Simulation summary

Calculations on MoIr5 (P2/m) with PBEsol yield a conventional cell volume of 85.14 Å³ and a number of atoms in the cell of 6.
Calculations on SiO2 (P6422) with MACE-MPA-0+D3(BJ) (machine-learned potential) yield a cell volume of 124.3 Å³ and a number of formula units Z of 3.
Calculations on TeAsI (P21/m) with sX-LDA yield a unit cell volume of 185.9 Å³ and a number of formula units Z of 2.
With WC, we obtain for MgYCu2 (Fm-3m) a volume of the unit cell of 275.4 Å³ and a number of formula units Z of 4.
With PBE, we obtain for Li3Ag2 (P4/mmm) a volume of the unit cell (10 atoms) of 163.6 Å³ and a volume per atom of 16.36 Å³.
Calculations on ScCuAg (P4/mmm) with r2SCAN yield a volume of the unit cell of 100.4 Å³ and a number of formula units Z of 2.
With SevenNet-l3i5 (machine-learned potential), we obtain for Rb2H2SSe (Pm) a volume of the unit cell of 173.2 Å³ and a number of atoms in the cell of 6.
Calculations on chalcopyrite cadmium tin diphosphide (I-42d) with HSE06 yield a conventional cell volume (16 atoms) of 407.8 Å³.
With HSE06, we obtain for CdHgMn2Te4 (P3m1) (remark: not the ground state) a volume of the conventional unit cell of 273.1 Å³ and a number of formula units Z of 1.
With vdW-DF3-opt1, we obtain for AlB3N4 (P-4m2) a unit cell volume (8 atoms) of 55.57 Å³.
With SevenNet-0 (machine-learned potential), we obtain for ErTaO2S2 (R-3m) a unit-cell volume (hexagonal axes, 18 atoms) of 285.9 Å³.
Calculations on BaPt2CuGa4 (R-3m) with PET-OMAD-S (machine-learned potential) yield a unit cell volume (hexagonal axes) of 449.6 Å³, a number of atoms in the cell of 24 and a volume per atom of 18.73 Å³.